Calculated properties

DFT-r2SCAN predicts that Ni3PtSi4 in No. 11 has a constant-volume heat capacity at 50 K of 28.8 J/(mol K), a constant-volume heat capacity at 100 K of 86.4 J/(mol K), a constant-volume heat capacity at 200 K of 152.0 J/(mol K), a constant-volume heat capacity at 298 K of 175.2 J/(mol K), a constant-volume heat capacity at 600 K of 192.8 J/(mol K) and a constant-volume heat capacity at 1000 K of 196.8 J/(mol K).
DFT-r2SCAN gives Rh2(SeO3)3 in P63/m a constant-volume heat capacity at 50 K of 42 J/(mol K), a constant-volume heat capacity at 100 K of 109 J/(mol K), a constant-volume heat capacity at 200 K of 206 J/(mol K), a constant-volume heat capacity at 298 K of 259 J/(mol K), a constant-volume heat capacity at 600 K of 319 J/(mol K) and a constant-volume heat capacity at 1000 K of 337 J/(mol K).
DFT-r2SCAN predicts that AgMnCr4Se8 in No. 216 has a constant-volume heat capacity at 50 K of 99 J/(mol K), a constant-volume heat capacity at 100 K of 221 J/(mol K), a constant-volume heat capacity at 200 K of 307 J/(mol K), a constant-volume heat capacity at 298 K of 329 J/(mol K), a constant-volume heat capacity at 600 K of 344 J/(mol K) and a constant-volume heat capacity at 1000 K of 347 J/(mol K).
DFT-r2SCAN predicts that CrThS3 in No. 62 has a constant-volume heat capacity at 50 K of 31.5 J/(mol K), a constant-volume heat capacity at 100 K of 69.0 J/(mol K), a constant-volume heat capacity at 200 K of 103.5 J/(mol K), a constant-volume heat capacity at 298 K of 114.5 J/(mol K), a constant-volume heat capacity at 600 K of 122.0 J/(mol K) and a constant-volume heat capacity at 1000 K of 123.5 J/(mol K).
r2SCAN+rVV10 gives AgCSO3F3 (silver triflate) in No. 148 a constant-volume heat capacity at 50 K of 56.7 J/(mol K), a constant-volume heat capacity at 100 K of 86.4 J/(mol K), a constant-volume heat capacity at 200 K of 124.2 J/(mol K), a constant-volume heat capacity at 298 K of 149.4 J/(mol K), a constant-volume heat capacity at 600 K of 191.7 J/(mol K) and a constant-volume heat capacity at 1000 K of 210.6 J/(mol K).
DFT-r2SCAN predicts that BaBiO(BO3) in Pnma has a constant-volume heat capacity at 50 K of 36.4 J/(mol K), a constant-volume heat capacity at 100 K of 72.1 J/(mol K), a constant-volume heat capacity at 200 K of 107.8 J/(mol K), a constant-volume heat capacity at 298 K of 127.4 J/(mol K), a constant-volume heat capacity at 600 K of 155.4 J/(mol K) and a constant-volume heat capacity at 1000 K of 166.6 J/(mol K).
DFT-r2SCAN predicts that Cu2MgSiSe2S2 in No. 42 has a constant-volume heat capacity at 50 K of 52.8 J/(mol K), a constant-volume heat capacity at 100 K of 107.2 J/(mol K), a constant-volume heat capacity at 200 K of 160.0 J/(mol K), a constant-volume heat capacity at 298 K of 179.2 J/(mol K), a constant-volume heat capacity at 600 K of 193.6 J/(mol K) and a constant-volume heat capacity at 1000 K of 197.6 J/(mol K).
DFT-r2SCAN gives KAg3Mn(CN)6 in No. 149 a constant-volume heat capacity at 50 K of 112 J/(mol K), a constant-volume heat capacity at 100 K of 202 J/(mol K), a constant-volume heat capacity at 200 K of 301 J/(mol K), a constant-volume heat capacity at 298 K of 337 J/(mol K), a constant-volume heat capacity at 600 K of 371 J/(mol K) and a constant-volume heat capacity at 1000 K of 393 J/(mol K).
DFT-r2SCAN gives BaCuTeO6 in P312 a constant-volume heat capacity at 50 K of 33.3 J/(mol K), a constant-volume heat capacity at 100 K of 74.7 J/(mol K), a constant-volume heat capacity at 200 K of 135.9 J/(mol K), a constant-volume heat capacity at 298 K of 171.0 J/(mol K), a constant-volume heat capacity at 600 K of 207.9 J/(mol K) and a constant-volume heat capacity at 1000 K of 217.8 J/(mol K).
DFT-r2SCAN gives CuInAl4Se8 in No. 5 a constant-volume heat capacity at 50 K of 111 J/(mol K), a constant-volume heat capacity at 100 K of 206 J/(mol K), a constant-volume heat capacity at 200 K of 291 J/(mol K), a constant-volume heat capacity at 298 K of 319 J/(mol K), a constant-volume heat capacity at 600 K of 342 J/(mol K) and a constant-volume heat capacity at 1000 K of 346 J/(mol K).
DFT-r2SCAN predicts that ordered MgHf0.5Zr0.5N2 in No. 10 has a constant-volume heat capacity at 50 K of 8.0 J/(mol K), a constant-volume heat capacity at 100 K of 26.4 J/(mol K), a constant-volume heat capacity at 200 K of 58.4 J/(mol K), a constant-volume heat capacity at 298 K of 76.0 J/(mol K), a constant-volume heat capacity at 600 K of 92.4 J/(mol K) and a constant-volume heat capacity at 1000 K of 97.2 J/(mol K).
DFT-r2SCAN gives ordered Ta0.5Nb0.5ON in No. 12 a constant-volume heat capacity at 50 K of 7.8 J/(mol K), a constant-volume heat capacity at 100 K of 23.1 J/(mol K), a constant-volume heat capacity at 200 K of 44.1 J/(mol K), a constant-volume heat capacity at 298 K of 55.5 J/(mol K), a constant-volume heat capacity at 600 K of 68.4 J/(mol K) and a constant-volume heat capacity at 1000 K of 72.3 J/(mol K).